Calculated properties

crystal & symmetry & theory & remark & result \\
\hline
B1 Er1 H6 & #147 & r2SCAN+rVV10 & - & density 4.64 g/cm3; E$_{hull}$ (compound itself excluded from the hull) 54 meV per atom \\
Zr5Zn4 & I4/mmm & r²SCAN & - & density 6.95 g/cm3; E$_{hull}$ (compound itself excluded from the hull) 6 meV per atom; cohesive energy (E$_{coh}$) 4.10 eV per atom; electronic density of states at the Fermi level N(E$_F$) 0.40 per eV per atom \\
Zr2PdSb3 & P-4m2 & LDA & - & density 8.50 g/cm3; E$_{hull}$ (compound itself excluded from the hull) 69 meV per atom; electronic density of states at the Fermi level N(E$_F$) 0.50 per eV per atom \\
amorphous Sb$_{23}$Sn$_9$Te$_{68}$ & - & r2SCAN+rVV10 & a learned potential made the glass & density 5.91 g/cm3 \\
amorphous As$_{21}$Te$_{64}$Se$_{15}$ & - & r2SCAN+rVV10 & - & density 5.352 g/cm3; average coordination number Z 2.337; average bond length d$_{avg}$ 2.680 angstrom; energy of formation ΔE$_f$ 0.093 eV per atom \\
Ga2 Mo3 O12 & #60 & r²SCAN & - & density 3.79 g/cm3 \\
Co1 Ir1 Zr4 & #97 & r²SCAN & - & density 8.73 g/cm3 \\
Ir1 Li3 O3 & #71 & r²SCAN & - & density 6.35 g/cm3; cohesive energy (E$_{coh}$) 4.42 eV per atom \\
B1 Ge30 Ni26 Pt6 Sb1 & #6 & r²SCAN & - & density 9.35 g/cm3; E$_{hull}$ (compound itself excluded from the hull) 36 meV per atom; cohesive energy (E$_{coh}$) 4.65 eV per atom; electronic density of states at the Fermi level N(E$_F$) 0.28 per eV per atom \\
Ga5 Ir1 Nb1 & #123 & r²SCAN & - & density 9.197 g/cm3; nearest-neighbor distance averaged over all atoms 2.598 angstrom; unit cell dimension a 4.207 angstrom; c-axis lattice parameter 6.464 angstrom; average distance from the Nb site to its 14 nearest neighbors 2.912 angstrom \\
In1 Ir1 O5 Ti1 & #9 & r2SCAN+U & - & density 7.77 g/cm3; E$_{hull}$ (compound itself excluded from the hull) 139 meV per atom \\
Ru2Rh4CoCu & C222 & GGA-PBEsol & - & density 11.88 g/cm3; nearest-neighbor distance averaged over all atoms 2.608 angstrom; unit cell dimension a 5.234 angstrom; unit-cell edge length b 7.510 angstrom; c-axis lattice parameter 5.238 angstrom; average distance from the Rh site to its 12 nearest neighbors 2.630 angstrom \\
Na2 O4 Sn1 Zn1 & #7 & r2SCAN+rVV10 & - & density 4.27 g/cm3; E$_{hull}$ (compound itself excluded from the hull) 142 meV per atom; cohesive energy (E$_{coh}$) 4.11 eV per atom \\
Er3Co11B4 & P6/mmm & r²SCAN & - & density 9.50 g/cm3; E$_{hull}$ (compound itself excluded from the hull) 31 meV per atom \\
Ba2 Fe1 O6 Re1 & #139 & r2SCAN+U & - & density 7.59 g/cm3 \\
Cu1 O5 Te1 Ti1 & #2 & r2SCAN+rVV10 & - & density 5.08 g/cm3; E$_{hull}$ (compound itself excluded from the hull) 114 meV per atom; cohesive energy (E$_{coh}$) 5.01 eV per atom \\
Ni3 O5 Sn1 & #15 & r2SCAN+U+rVV10 & - & density 6.54 g/cm3; E$_{hull}$ (compound itself excluded from the hull) 92 meV per atom \\
Ge2 La3 O14 Sb1 Zn3 & #143 & r²SCAN & - & density 5.83 g/cm3; E$_{hull}$ (compound itself excluded from the hull) 0 meV per atom; cohesive energy (E$_{coh}$) 5.30 eV per atom \\
amorphous 65SiO$_2$–24GeO$_2$–11ZrO$_2$ (mol%) & - & r2SCAN+rVV10 & a learned potential made the glass & density 2.817 g/cm3; Young modulus 63.868 GPa; ⟨CN_cation⟩ 4.154; average bond length d$_{avg}$ 1.707 angstrom; energy of formation ΔE$_f$ -2.722 eV per atom \\
amorphous Co$_{70}$P$_{17}$C$_7$B$_6$ & - & r²SCAN & a learned potential made the glass & density 7.77 g/cm3 \\
N3 Na1 Si2 & #44 & r2SCAN+rVV10 & - & density 3.17 g/cm3; E$_{hull}$ (compound itself excluded from the hull) 99 meV per atom; cohesive energy (E$_{coh}$) 5.37 eV per atom \\
Au1 Cr1 Se2 & #160 & r²SCAN & - & density 8.057 g/cm3; nearest-neighbor distance averaged over all atoms 2.490 angstrom; unit cell dimension a 3.739 angstrom; c-axis lattice parameter 20.78 angstrom; average distance from the Au site to its 5 nearest neighbors 2.805 angstrom \\
Co2 La2 O7 & #82 & r2SCAN+U & - & density 6.00 g/cm3 \\
amorphous Ta56Si34Hf10 oxide & - & r2SCAN+rVV10 & a learned potential made the glass & density 5.825 g/cm3; Young modulus 80.944 GPa; ⟨CN_cation⟩ 5.082; average bond length d$_{avg}$ 1.873 angstrom; energy of formation ΔE$_f$ -3.052 eV per atom \\